DFT results

Task: estimate the dielectric-dependent hybrid r2SCAN result for AgGaS2 in I-42d.
Answer: calculated band gap with spin-orbit coupling 2.68 eV
Measurements on it find a band gap of 2.75 eV (chalcopyrite).

Q: What does r2SCAN+rVV10 give for hexagonal Mo$_{6}$CaTe$_{6}$ in P-6?
A: The calculated band gap with spin-orbit coupling is 0.00 eV.

Q: What does DFT-r2SCAN give for tetragonal Pd$_{3}$Ni$_{4}$W in I4/mmm?
A: The calculated band gap with spin-orbit coupling is 0.00 eV.

Q: What does DFT-HSE06 give for trigonal Cu$_{2}$AcLiAs$_{2}$ in P-3m1?
A: The calculated band gap with spin-orbit coupling is 0.00 eV.

Q: What does DFT-HSE06 give for a random substitutional alloy of Cu$_{2}$ZnSi$_{0.75}$Ge$_{0.25}$S$_{4}$ in Pmn2$_{1}$?
A: The calculated band gap with spin-orbit coupling is 2.31 eV and the calculated gap bowing is 0.75 eV.

Task: estimate the r2SCAN+rVV10 result for triclinic Cs$_{2}$IBr$_{8}$ in P-1.
Answer: calculated band gap with spin-orbit coupling 0.00 eV

Q: What does DFT-r2SCAN give for tetragonal Ir$_{2}$FeV in P4/mmm?
A: The calculated band gap with spin-orbit coupling is 0.00 eV.

Q: What does DFT-HSE06 give for CaIr4As12 in Im-3?
A: The calculated band gap with spin-orbit coupling is 0.00 eV.

Q: What does DFT-r2SCAN give for cubic Sn$_{3}$RuEu in Pm-3n?
A: The calculated band gap with spin-orbit coupling is 0.00 eV.

Q: What does DFT-r2SCAN give for Np2AsH2S in P-3m1?
A: The calculated band gap with spin-orbit coupling is 0.00 eV.

Q: What does DFT-HSE06 give for a random substitutional alloy of Ba$_{x}$Pb$_{1-x}$TiO$_{3}$ (x = 0.238) in P4mm?
A: The calculated band gap with spin-orbit coupling is 3.22 eV, the least direct gap at the points calculated is 3.87 eV and the calculated gap bowing is 1.03 eV.

Task: estimate the DFT-HSE06 result for tetragonal BiPt$_{4}$Sr$_{2}$Sb$_{3}$ in P-4m2.
Answer: calculated band gap with spin-orbit coupling 0.00 eV

Q: What does DFT-HSE06 give for Ag4TeS5 in I4/m?
A: The calculated band gap with spin-orbit coupling is 0.00 eV.

Q: What does DFT-HSE06 give for a random substitutional alloy of Cu$_{x}$Ag$_{1-x}$GaTe$_{2}$ (x = 0.1) in I-42d?
A: The calculated band gap with spin-orbit coupling is 1.06 eV and the calculated gap bowing is 0.24 eV.

Task: estimate the DFT-HSE06 result for cubic Sr$_{4}$KSb$_{3}$O$_{12}$ in Im-3m.
Answer: calculated band gap with spin-orbit coupling 4.19 eV

Q: What does DFT-HSE06 give for CdAl2B28 in P1?
A: The calculated band gap with spin-orbit coupling is 1.32 eV.

Task: estimate the DFT-HSE06 result for a random alloy of Hg0.371Cd0.629Te in F-43m.
Answer: calculated band gap with spin-orbit coupling 0.66 eV and calculated gap bowing 0.16 eV

Task: estimate the DFT-r2SCAN result for ScHfAl6 in P4/mmm.
Answer: calculated band gap with spin-orbit coupling 0.00 eV

Task: estimate the DFT-r2SCAN result for Pd5Au2Sn in I4/mmm.
Answer: calculated band gap with spin-orbit coupling 0.00 eV

Q: What does DFT-HSE06 give for orthorhombic Ta$_{2}$S in Pbcm?
A: The calculated band gap with spin-orbit coupling is 0.00 eV.

Task: estimate the r2SCAN+rVV10 result for rhombohedral SnAgTe$_{2}$ in R-3m.
Answer: calculated band gap with spin-orbit coupling 0.00 eV

Q: What does DFT-r2SCAN give for tetragonal SnCd$_{2}$Sc in P4/mmm?
A: The calculated band gap with spin-orbit coupling is 0.00 eV.

Q: What does DFT-HSE06 give for a random substitutional alloy of Mg$_{x}$Zn$_{1-x}$SiAs$_{2}$ (x = 0.5) in I-42d?
A: The calculated band gap with spin-orbit coupling is 1.76 eV and the calculated gap bowing is -0.08 eV.

Task: estimate the DFT-r2SCAN result for orthorhombic GaPt$_{3}$Mg$_{2}$Ce$_{3}$ in Amm2.
Answer: calculated band gap with spin-orbit coupling 0.00 eV

Q: What does DFT-r2SCAN give for Sr2Pd3Sn4Bi in P-4m2?
A: The calculated band gap with spin-orbit coupling is 0.00 eV.

Task: estimate the DFT-HSE06 result for orthorhombic Sn$_{2}$CuAgSe$_{4}$ in Fmm2.
Answer: calculated band gap with spin-orbit coupling 0.00 eV

Task: estimate the DFT-r2SCAN result for monoclinic Sn$_{2}$PdCa$_{8}$ in C2/m.
Answer: calculated band gap with spin-orbit coupling 0.00 eV

Q: What does DFT-r2SCAN give for tetragonal PdFe$_{2}$Nb$_{8}$Sb$_{4}$ in I-42m?
A: The calculated band gap with spin-orbit coupling is 0.00 eV.

Task: estimate the r2SCAN+rVV10 result for AgPd2Te4 in P2/m.
Answer: calculated band gap with spin-orbit coupling 0.00 eV

Task: estimate the DFT-r2SCAN result for orthorhombic InPtPd$_{4}$ in Cmmm.
Answer: calculated band gap with spin-orbit coupling 0.00 eV

Q: What does DFT-HSE06 give for a random substitutional alloy of Mg$_{2}$Ge$_{0.371}$Si$_{0.629}$ in Fm-3m?
A: The calculated band gap with spin-orbit coupling is 0.51 eV and the calculated gap bowing is 0.02 eV.

Q: What does DFT-HSE06 give for hexagonal SnSc$_{3}$N$_{2}$ in P6$_{3}$/mmc?
A: The calculated band gap with spin-orbit coupling is 0.00 eV.